Computed values

At the the study of a defect in DD-RSH-CAM (with r2SCAN's lattice and size correction) level, a P_{S} center in CdCu₂SiS₄ (I-42m) shows a DD-RSH-CAM donor ionization energy of 2.80 eV, a DD-RSH-CAM acceptor transition level of the defect relative to the valence band maximum of 1.28 eV and a deepest defect level from the nearest band edge (DD-RSH-CAM) of 1.28 eV.

At the the study of a defect in DD-RSH-CAM (with r2SCAN's lattice and size correction) level, a Vac_{S} center in AlCd₂AgS₄ (I-42m) shows a DD-RSH-CAM donor ionization energy of 1.53 eV, a DD-RSH-CAM acceptor transition level of the defect relative to the valence band maximum of 3.14 eV and a ΔE between deepest V_anion level and nearest band edge (DD-RSH-CAM) of 1.53 eV.